When TiBaLi$_2$O$_4$ (I-42m, #121) (under uniaxial strain of +0.75% in the [001] direction) is calculated with DFT-r2SCAN, the lowest optical phonon at the zone centre (negative if imaginary) is 140.4 cm⁻¹, the mean electronic relative permittivity is 3.483, the long-wavelength refractive index (mean over directions) is 1.866 and the birefringence (extraordinary less ordinary index) is 0.030.
We ran DFT-HSE06 on MgMnV(PO4)2F2 (P1) and found that its calculated band gap is 2.15 eV.
When n-type conduction in RuPS (P2$_1$/c, #14) is calculated with r²SCAN + SOC (remark: The undoped crystal's own electrons and holes change the coefficient by 10 μV/K or more up to 10¹⁸ per cm³ at 600 K and up to 10¹⁹ at 900 K, and the second set's often at heavier doping and lower temperature too. Those values, of which some even have their sign reversed, hang on the gap, and on giving electrons and holes the same relaxation time. r2SCAN usually makes a gap too narrow. HSE06 gives these bands a gap of 1.23 eV), the Seebeck coefficient at 600 K (doping 1e+18 per cm³) is -565 μV/K, the Seebeck coefficient at 600 K (doping 1e+19 per cm³) is -502 μV/K, the Seebeck coefficient at 600 K (doping 1e+20 per cm³) is -308 μV/K and the Seebeck coefficient at 600 K (doping 1e+21 per cm³) is -133 μV/K.
When Na2C2O4N8·3H2O (C2) is calculated with DFT-r2SCAN, the elastic constant (C46) is -3.0 GPa.
When a Cu$_\text{Na}$ center in ZrCuNaS$_3$ (Cmcm, #63) (at the defect's most favorable μ limit) is calculated with r²SCAN with HSE06 band edges, the formation energy with Fermi level in mid gap is 0.17 eV.
When an I$_\text{i}$ center in Ta$_3$SiC$_2$ (P6$_3$/mmc, #194) is calculated with DFT-r2SCAN (remark: with one Si atom pushed out of its site, sensitive to the k-mesh, with the framework broken), the binding energy of one added I atom is -5.10 eV.
We ran DFT-r2SCAN on the Pt(4f) photoemission peak of PtGe$_2$ (Pnnm, #58) (reference: platinum, in space group 225) and found that its binding energy from the Fermi level is 72.19 eV, its binding energy shift is 1.12 eV, its initial state part of the shift is 0.49 eV and its screening part of the shift is 0.63 eV.
When GaNiHf$_4$ (I422, #97) is calculated with DFT-r2SCAN, the states at Fermi level with spin-orbit coupling is 1.00 per eV per atom.
When KCoCdH6 (P312) is calculated with DFT-r2SCAN, the energy of formation is -0.12 eV/atom.
When AlZn$_7$Y$_2$ (P-4m2, #115) is calculated with DFT-r2SCAN, the electrons per atom (filled shells, Y 4d) is 2.6, the band centre from the Fermi level (filled shells, Y 4d) is -1.93 eV, the electrons per atom (filled shells, Zn 3d) is 10, the band centre from the Fermi level (filled shells, Zn 3d) is -7.45 eV, the electrons per atom (filled shells, Al 3p) is 3.3 and the band centre from the Fermi level (filled shells, Al 3p) is -2.95 eV.
We ran r²SCAN+rVV10 on Rb$_3$OBr (Pnma, #62) and found that its energy above hull is 0.0 meV/atom, its cohesive energy is 2.85 eV/atom and its density is 3.79 g/cm³.
We ran DFT-r2SCAN on SnTi$_9$O$_{20}$ (C2/m, #12) and found that its hole Frohlich coupling is 2.70, its hole polaron binding is 239 meV, its hole polaron mass is 3.4 m_e and its mean longitudinal polar phonon is 85 meV.
We ran r²SCAN+rVV10 on Tl3GaCr2Te6 (C2/m) and found that its nearest neighbours (Cr–Te) is 2.77 Å, its nearest neighbours (Ga–Te) is 2.83 Å and its nearest neighbours (Tl–Te) is 3.35 Å.
When CdSbP (R3m, #160) is calculated with DFT-PBEsol, the energy of formation is 0.14 eV/atom.
When Co on Te's site in Bi3(TeO6)(BO3) (P63) is calculated with DD-RSH-CAM (remark: further charges may be stable), the transition level above valence band (-3/-4) is 1.70 eV and the transition level below conduction band (-3/-4) is 3.15 eV.
When Pt$_2$Te$_3$ (R-3m, #166) is calculated with r²SCAN+D3(BJ), the density of states within about 0.2 eV of the Fermi level is 0.255 states/eV per atom.